With r2SCAN meta-GGA, we obtain for ThSr2H8 (Immm, no. 71) (calculated at 300 K) a phonon thermal conductivity in the a direction inside one 100 nm grain of 8.9 W/m·K, an intragrain lattice thermal conductivity along b for a grain size of 100 nm of 5.4 W/m·K and a single-grain lattice thermal conductivity κ_l (c axis, 100 nm grain) of 4.9 W/m·K.
With r2SCAN+rVV10 with HSE06 band edges, we obtain for interstitial H in BaLaAgSe2S (Cmcm) (in the growth that favours it most) a midgap formation energy of 1.70 eV.
With r2SCAN meta-GGA, we obtain for Ga16Ni7Hf6 (Fm-3m, no. 225) a number of 5d electrons per hafnium atom in filled states of 3.2, an occupied Hf 5d band centre relative to E_F of -2.37 eV, a number of 3d electrons per nickel atom in filled states of 8.9, an occupied Ni 3d band centre relative to E_F of -2.37 eV, a number of 4s electrons per gallium atom in filled states of 1.0 and an occupied Ga 4s band centre relative to E_F of -7.40 eV.
With r2SCAN meta-GGA, we obtain for Bi2(SO4)(TeO3)2 (C2/c) a highest polar LO phonon frequency of 1152 cm-1.
Calculations on a (1 1 1)-oriented full-Heusler FeCo2Ge surface with r2SCAN meta-GGA yield an E_surf of 2.4 J/m².
With r2SCAN+rVV10 with HSE06 band edges, we obtain for the Sm2O2Te (101) [I4/mmm]/Si (111) [Fd-3m] interface (remark: 4f levels left out) a barrier height for holes going from Sm2O2Te to Si of -0.160 eV and a barrier height for electrons going from Si to Sm2O2Te of 0.750 eV.
Calculations on CaNaF4 (C2/m, no. 12) with r2SCAN shifted to the HSE06 gap yield a calculated optical absorption onset relative to E_g of 0.10 eV, an optical absorption edge at 10 μm⁻¹ (direct transitions only) of 2.74 eV, a coefficient of direct absorption for 589 nm light of 0.00 per μm and an ideal solar conversion efficiency of a 0.5 micron thick PV cell without phonon-assisted absorption of 8.5 %.
With r2SCAN+rVV10, we obtain for NpFr2Br6 (Fm-3m, no. 225) a magnetization M of 0.0 μB/atom.